Simulation summary

KMg4As3 (R-3m) by PET-MAD-S 1.6 (machine-learned potential) -> frequency of the lowest Γ-point optical mode (negative values denote imaginary frequencies) 70.36 1/cm
monoclinic ordered ZrTa2MoSi0.5Ge1.5 (C2, monoclinic) by DFT (r2SCAN) -> electronic density of states near the Fermi level (within about 0.4 eV) 0.650 states/eV per atom, excess enthalpy over a mechanical mixture of Fmm2 ZrTa2MoSi2 and Fmm2 ZrTa2MoGe2 0.809 meV atom⁻¹
NbV4Mo3 (Pmmm) by DFT (r2SCAN) -> niobium 4d occupation number per atom 4.4, centre of gravity of the occupied Nb 4d states with respect to the Fermi energy -1.88 eV, vanadium 3d occupation number per atom 3.9, centre of gravity of the occupied V 3d states with respect to the Fermi energy -1.49 eV, molybdenum 4d occupation number per atom 5.4, centre of gravity of the occupied Mo 4d states with respect to the Fermi energy -2.10 eV
orthorhombic ScPdIn2 (Cmcm, orthorhombic), (0 0 1) surface, d_slab = 3.6 Å by DFT (r2SCAN) -> electronic density of states near the Fermi level (within about 0.2 eV) 1.320 states/eV per atom
triclinic SrWON2 (P1, triclinic) by r²SCAN + spin-orbit coupling (remark: The undoped crystal's own electrons and holes change the coefficient by 10 μV/K or more up to 10¹⁹ per cm³ at 900 K, and the second set's often at heavier doping and lower temperature too. Those values hang on the gap, and on giving electrons and holes the same relaxation time. r2SCAN usually makes a gap too narrow. HSE06 gives these bands a gap of 1.41 eV) -> Seebeck coefficient at zero doping and 600 K with 1/τ(E) ∝ DOS(E) -426 uV/K, Seebeck coefficient at zero doping and 900 K with 1/τ(E) ∝ DOS(E) -300 uV/K
tetragonal TaMo2B2 (P4/mbm, tetragonal), (001) biaxial strain, ε = +2.4% by DFT (PBEsol) -> electronic density of states near the Fermi level (within about 0.2 eV) 0.566 states/eV per atom, strain energy 24.19 meV atom⁻¹, mean in-plane stress σ∥ (positive = tensile) 13.19 GPa
Sc7C5 (C2/m), (10-2) surface, ending in C over C and Sc by DFT (r2SCAN) -> isotropic part of the surface stress tensor (positive for tension) 0.4 N/m
orthorhombic Ba2CaBi2 (Cmc21, orthorhombic) by r²SCAN+rVV10 -> CBM effective mass 0.39 m_0
orthorhombic ordered Mg0.4Cd0.6Se0.8Te0.2 (Imm2, orthorhombic) by DFT (PBEsol) -> formation energy from the elements -0.75 eV atom⁻¹
Hf2Mn (I4/mmm), on the lattice of Ta2Mn by PET-OMat-S (machine-learned potential) -> isotropic shear modulus μ (Hill approximation) 50.18 GPa, aggregate Young's modulus Y (VRH) 138.7 GPa, second-order elastic constant C11 324.3 GPa, second-order elastic constant C12 126.4 GPa, second-order elastic constant C13 143.8 GPa, second-order elastic constant C33 292.4 GPa
cubic VCr3 (Fm-3m, cubic) by OFR2 -> D_calc 7.41 g/cm3, density of states at the Fermi level 0.54 per eV per atom
orthorhombic SrAgAsO4 (Cmcm, orthorhombic), antisite Sr on the Ag sublattice by hybrid DFT (HSE06) -> (+/0) thermodynamic transition level above the valence band edge 3.07 eV, (+/0) thermodynamic transition level below the conduction band edge 0.06 eV
PdTe2 (Pa-3) by hybrid DFT (HSE06) -> calculated fundamental gap including spin–orbit effects 0.00 eV [measured: PdTe2 (C6, P-3m1): band gap 0 eV (a metal, no gap)]
tetragonal Mn4Si7 (P-4c2, tetragonal) by DFT (r2SCAN) -> ⟨V_Bader⟩(Mn) 10.9 Å3, ⟨V_Bader⟩(Si) 12.1 Å3
CuMg2GaSe4 (I-42m) by DFT (r2SCAN) -> D_calc 4.31 g/cm3, energy above the convex hull of competing phases 30 meV atom⁻¹, cohesive energy 3.53 eV atom⁻¹
monoclinic Rb2NaAcBr6 (P21/c, monoclinic) by r²SCAN+rVV10 -> energy above the ground-state hull 55 meV atom⁻¹, cohesive energy 3.64 eV atom⁻¹, D_calc 4.09 g/cm3, formation energy with SOC -2.082 eV atom⁻¹
SrAu2F8 (I422) by DFT (r2SCAN) -> principal component of the electric field gradient at the strontium site 1.13 ×10²¹ V/m², asymmetry parameter of the electric field gradient at Sr 0.00, size of the Sr NMR quadrupolar coupling CQ 8.36 MHz, highest nuclear quadrupole resonance frequency of strontium 1.39 MHz, principal component of the electric field gradient at the fluorine site 21.9 ×10²¹ V/m², asymmetry parameter of the electric field gradient at F 0.05
monoclinic Li2UPuBr8 (P2/m, monoclinic) by r²SCAN+U -> conduction-band density-of-states effective mass 13 m_0, effective DOS Nc (T = 300 K) 1.2e+21 per cm³, E(next same-spin CB) − E(lowest CB) 0.15 eV, energy separation to the opposite-spin conduction band minimum 1.72 eV, effective hole mass 44 m_0, hole DOS effective mass 12 m_0
monoclinic Be2ZnCd2SSe4 (Cc, monoclinic), P1 chemical order, 58% hetero-pairs by PET-MAD-S 1.6 (machine-learned potential) -> aggregate shear-wave velocity VS 2.437 km s⁻¹, elastic Debye temperature θD 289.6 K
YTaRu2 (Fm-3m) by DFT (r2SCAN) -> minimum tantalum–ruthenium bond distance d_min 2.82 Å, minimum yttrium–ruthenium bond distance d_min 2.82 Å
rhombohedral NbMnBe2 (R-3m, rhombohedral) by DFT (PBEsol) -> bulk elastic modulus 164 GPa
ScZr4Zn (Cmmm) by DFT (PBEsol) -> frequency of the lowest Γ-point optical mode (negative values denote imaginary frequencies) 66.03 1/cm
tetragonal MgMn(SeO4)2 (I-4m2, tetragonal) by r²SCAN+U -> formation energy from the elements -1.42 eV atom⁻¹
cubic Nb6PtIn (Pm-3, cubic) by DFT (r2SCAN) -> bulk elastic modulus 187 GPa